{"formula": "C6H5N3O4", "sg": "P-1", "xc": "r²SCAN+rVV10", "Bader partial charge averaged over C sites [e]": 0.12, "Bader partial charge averaged over H sites [e]": 0.21, "Bader partial charge averaged over O sites [e]": -0.50, "Bader partial charge averaged over N sites [e]": 0.08}